Simulation summary

Within r2SCAN+rVV10, for the best-conducting or the mean polarisation, Li$_{17}$Mg$_{5}$Pd$_{7}$Ge$_{7}$Te$_{4}$ [R3m] (wavelength: 633, thickness: 10) is found to have a lowest plasmon energy ħω_p (highest-conductivity or averaged polarization) of 2.07 eV.
Y4Bi3Te [I4/mmm] (wavelength: 555, thickness: 200) was studied in PBEsol, for the best-conducting or the mean polarisation (remark: above a zero of ε1 at 0.79 eV that is too damped to count), where its lowest plasmon energy ħω_p (highest-conductivity or averaged polarization) equals 14.64 eV.
Hf31C16N16 [R3m] (wavelength: 633, thickness: 10) was studied in r2SCAN, for the best-conducting or the mean polarisation, where its lowest plasmon energy ħω_p (highest-conductivity or averaged polarization) equals 1.80 eV.
TiVRe$_{2}$ [Fm$\bar{3}$m] was studied in r2SCAN, for the best-conducting or the mean polarisation (remark: above a zero of ε1 at 1.24 eV that is too damped to count), where its lowest plasmon energy ħω_p (highest-conductivity or averaged polarization) equals 12.93 eV.
Within r2SCAN, for the best-conducting or the mean polarisation, Cu13Al2SnS16 [I-42m] is found to have a lowest plasmon energy ħω_p (highest-conductivity or averaged polarization) of 1.96 eV.
NaCuSi [Pnma] was studied in r2SCAN, for the best-conducting or the mean polarisation (remark: above a zero of ε1 at 0.81 eV that is too damped to count), where its lowest plasmon energy ħω_p (highest-conductivity or averaged polarization) equals 13.20 eV.